Q: What does r2SCAN+U give for the (310) HfVO4 surface [I4_1md] (outermost layer O, subsurface O and HfV, from the bulk band edges)?
A: The E_vac − E_VBM is 6.02 eV.

Q: What does DFT (r2SCAN) give for the (211) LaCu2O4 surface [I4_1/a] (outermost layer O, subsurface LaO, from the bulk band edges)?
A: The E_vac − E_VBM is 4.82 eV.

Q: What does DFT (r2SCAN) give for the (110) BaReN3 surface [C2/c]?
A: The E_vac − E_VBM is 4.74 eV.

Q: What does DFT (r2SCAN) give for the (21-30) stillwellite-type SrBPO5 surface (outermost layer O (out of BO2), subsurface O (out of BO3), SrPO2 (out of Sr2BP2O2), O, SrP (out of SrPO), BO (out of BO2), O, 2 O (out of 3 O), O, BO3, SrBPO2 (out of Sr2BP2O2), O, SrP (out of SrPO) and BO2, from the bulk band edges)?
A: The E_vac − E_VBM is 7.40 eV.

Task: estimate the DFT (r2SCAN) result for the (001) surface of scheelite-type ScVO4 [I41/a] (5.3 Å film).
Answer: E_vac − E_VBM 8.18 eV

Q: What does DFT (r2SCAN) give for the (11-2) BaTi(PO4)2 surface [C2/m]?
A: The E_vac − E_VBM is 7.42 eV.

Q: What does hybrid DFT (HSE06) give for the (01-12) AuRhS2 surface [R-3m] (outermost layer S, subsurface AuRh, from the bulk band edges)?
A: The E_vac − E_VBM is 6.23 eV.

Task: estimate the r2SCAN+rVV10 result for the (101) surface of AgInSeS [I212121] (ending in Se over In, from the bulk band edges).
Answer: E_vac − E_VBM 5.77 eV